cubic VRh3 [Pm-3m] / r2SCAN meta-GGA / cell volume: 53.96 Å³ / number of atoms in the cell: 4 / volume per atom: 13.49 Å³